B4 MgSe | HSE | frequency of the lowest Γ-point optical mode (negative values denote imaginary frequencies) 60.02 cm^-1
Ca2FeO6Ta (010) surface (#11) | r²SCAN | surface energy σ 1.31 J/m²
N2ScY (#123), 1:1 superlattice | HSE | calculated band-gap energy 0.98 eV
Ba4YSn3O12 (Im-3m) | r²SCAN | average QTAIM charge of Ba 1.59 e | average QTAIM charge of Y 2.21 e | average QTAIM charge of Sn 2.56 e | average QTAIM charge of O -1.35 e
C8H13Cl2N5O4Zn (P-1) | r2SCAN+rVV10 | electron effective mass 23.00 m₀
B4Hf3 (#71) | r²SCAN | temperature coefficient of resistance (TCR) at 300 K 0.45 % per K | specific electrical resistance at 77 K 1.5 micro-ohm cm | 8 nm wire resistivity at 300 K along the best of three axes 17 micro-ohm cm | current-weighted electron mean free path at 300 K 12 nm | Drude scattering time τ at 300 K 18 fs | electronic part of the thermal conductivity at 300 K derived from the electrical resistivity via the W–F law 52 W/m·K
DyH3 (P63/mmc) | WC | total magnetic moment per atom 1.22 μ_B/atom
hexagonal NbN(10-10) on hexagonal Nb3Se4(10-10) | r2SCAN+rVV10 | work of separation W_sep 1.50 J/m² | minimum distance across the interface d_min 2.00 Å | ΔΦ (NbN relative to Nb3Se4) 1.78 eV